Simulation summary

Bi3SbTe6 (space group R-3m) | r²SCAN+rVV10 | highest phonon frequency: 155 cm-1 | mean phonon frequency: 83 cm-1 | Debye temperature of the mean phonon frequency: 159 K | widest phonon gap: 0 cm-1 | zero point energy: 15.4 meV/atom | isochoric specific heat at 298 K: 0.162 J/(g K)
tetragonal SrOs2P2 (space group I4/mmm) | r²SCAN | volume: 18.7 Å³/atom
tetragonal RhPt (space group P4/mmm) | PET-OMAD-S (machine-learned potential) | energy of formation: -0.03 eV/atom
tetragonal AgGaSn (space group P4/nmm) | r²SCAN | energy of formation: 0.13 eV/atom
orthorhombic aluminum antimonate (AlSbO4) (space group Cmmm) | r²SCAN | field gradient Vzz (Al): -1.18 ×10²¹ V/m² | field gradient's asymmetry (Al): 0.24 | quadrupole coupling size (Al): 4.18 MHz | highest NQR line (Al): 1.24 MHz | field gradient Vzz (Sb): -10.5 ×10²¹ V/m² | field gradient's asymmetry (Sb): 0.74
rhombohedral RaGa2Br6 (space group R3), free-standing 2D crystal, 4 layers thick | rVV10 | cleavage energy: 0.22 J/m2
monoclinic CsKSb2O4 (space group C2) | r²SCAN | electrons per atom (filled shells, Cs 5p): 5.9 | band centre from the valence band top (filled shells, Cs 5p): -7.74 eV | electrons per atom (filled shells, K 3p): 6.0 | band centre from the valence band top (filled shells, K 3p): -13.27 eV | electrons per atom (filled shells, Sb 5s): 1.4 | band centre from the valence band top (filled shells, Sb 5s): -6.66 eV
monoclinic CsRaNbS4 (space group P2_1/m) | r²SCAN+rVV10 | volume: 32.4 Å³/atom
rhombohedral C3H12InN (space group R3m) | LDA+SOC | calculated smallest direct gap: 4.363 eV
monoclinic AgBiP2O7 (space group P2_1/c) | HSE06 | calculated band gap: 4.78 eV
Ni8Al (space group I4/mmm) | MACE-MPA-0 (machine-learned potential) | volume: 11.1 Å³/atom
orthorhombic Ba3Pt2Cu (space group Pnma) | r²SCAN | states at the Fermi level: 0.58 per eV per atom
tetragonal LuHfH4 (space group P4/mmm) | r²SCAN | electrons per atom (filled shells, Lu 5d): 2.3 | band centre from the Fermi level (filled shells, Lu 5d): -4.05 eV | electrons per atom (filled shells, Lu 4f): 14 | band centre from the Fermi level (filled shells, Lu 4f): -5.26 eV | electrons per atom (filled shells, Hf 5d): 3.2 | band centre from the Fermi level (filled shells, Hf 5d): -3.68 eV
tetragonal BaAg2CuF8 (space group I-4) | r²SCAN | elastic constant (C16): 10.8 GPa
monoclinic lanthanum zinc pentaborate (LaZnB5O10) (space group P2_1/c) | r²SCAN | nearest neighbours (B–O): 1.34 Å | nearest neighbours (Zn–O): 2.05 Å | nearest neighbours (La–O): 2.37 Å
monoclinic K3NbO3S (space group P2_1/m) | r²SCAN | electron density of states mass: 0.61 m_e | effective density of conduction states at 300 K: 1.2e+19 per cm³ | distance to the next conduction band: 0.41 eV | hole mass: 13 m_e | hole density of states mass: 11 m_e | effective density of valence states at 300 K: 8.7e+20 per cm³
CuPd(110) on top of rutile-structured IrO2(100) | r²SCAN+rVV10 | work of separation: 2.38 J/m² | work of adhesion (at most twice the metal's surface energy): 2.38 J/m² | contact angle: 77 degrees | spacing: 1.43 Å
BaAg2Br4 (space group I-42d) | r²SCAN+rVV10 shifted to the HSE06 gap | refractive index at long wavelengths: 1.94 | electronic permittivity: 3.77 | refractive index at 589 nm: 1.99 | birefringence at long wavelengths: 0.033 | birefringence at 589 nm: 0.037 | Abbe number: 26
monoclinic In3YSb2Te6 (space group Cm) | PBEsol | mean distance from Y to its 6 nearest neighbours: 3.075 Å | mean distance from Sb to its 6 nearest neighbours: 3.061 Å
Tl(0001) on top of zircon-structured HfSiO4(101) | r²SCAN+rVV10 | spacing: 2.63 Å
orthorhombic Y4CSe3 (space group Cmmm) | r²SCAN | resistivity times mean free path along worst axis: 30.9 ×10⁻¹⁶ Ω m²
triclinic KLi2PbF8 (space group P-1) | r²SCAN | mean Bader basin volume (K): 19.8 Å³ | mean Bader basin volume (Li): 3.2 Å³ | mean Bader basin volume (Pb): 12.8 Å³ | mean Bader basin volume (F): 16.0 Å³
tetragonal TiCu4ZnGa2 (space group P4/mmm) | r²SCAN | colour CIELAB (L*): 81 | colour CIELAB (a*): 0.00 | colour CIELAB (b*): 3 | colour CIELAB (C*): 3
Ruddlesden-Popper strontium orthotitanate (space group I4/mmm), Lu atom occupying a Sr lattice site, 1 in every 10 substituted | DSH (remark: doubtful) | net spin moment of the cell: 0.500 μB | largest spin moment on one atom: 0.107 μB